- Cs2Cd3S4 [Ibam]: r2SCAN+rVV10 total magnetic moment per formula unit 0.00 μ_B
- monoclinic VWSn2 [P2/c]: r2SCAN total magnetic moment per formula unit 0.00 μ_B
- hexagonal LaRu3B2 [P6/mmm]: revTPSS total magnetic moment per formula unit 0.00 μ_B
- KMnCrBr6 [Pc]: r2SCAN+U total magnetic moment per formula unit 8.00 μ_B